Task: estimate the r2SCAN result for tetragonal FeInF6 in P4_2nm (remark: another spin order may be lower).
Answer: net magnetic moment per formula unit 5.00 μB

Task: estimate the r2SCAN result for tetragonal IrNi9Mn2 in P4/mmm.
Answer: net magnetic moment per formula unit 15.21 μB

Task: estimate the r2SCAN+U result for NiTiTeO6 in P42nm.
Answer: net magnetic moment per formula unit 0.00 μB

Q: What does r2SCAN give for orthorhombic Al2InMn in Cmcm (remark: the magnetic order is undecided)?
A: The net magnetic moment per formula unit is 0.00 μB.

Q: What does HSE06 give for γ-Sn2Bi2O7?
A: The net magnetic moment per formula unit is 0.00 μB.

Task: estimate the r2SCAN+U result for triclinic Mo8PdCo7Sr16O48 in P-1.
Answer: net magnetic moment per formula unit 23.00 μB

Q: What does r2SCAN+rVV10 give for monoclinic Tl2TeCl6 in P2_1/c?
A: The net magnetic moment per formula unit is 0.00 μB.

Q: What does mTASK give for MnSe in P63mc (remark: not the ground state)?
A: The net magnetic moment per formula unit is 5.0 μB.

Task: estimate the r2SCAN+rVV10 result for tetragonal Al2GaCo in P4_2/mnm.
Answer: net magnetic moment per formula unit 0.00 μB

Q: What does r2SCAN give for trigonal PbNa2F6 in P-31m?
A: The net magnetic moment per formula unit is 0.00 μB.

Q: What does r2SCAN give for rhombohedral RbHgN3O6 in R3?
A: The net magnetic moment per formula unit is 0.00 μB.

Q: What does PBEsol give for cubic PtVSi in F-43m (remark: another spin order may be lower)?
A: The net magnetic moment per formula unit is 1.00 μB.

Q: What does r2SCAN give for tetragonal Co4TiHfSi2 in P4/mmm?
A: The net magnetic moment per formula unit is 4.0 μB.

Task: estimate the r2SCAN result for Ni3Ga2As in Pnma.
Answer: net magnetic moment per formula unit 0.00 μB

Q: What does r2SCAN+rVV10 give for tetragonal Bi3Ba7 in I4/mmm?
A: The net magnetic moment per formula unit is 0.00 μB.

Q: What does r2SCAN+rVV10 give for warwickite-type MgInO4B?
A: The net magnetic moment per formula unit is 0.00 μB.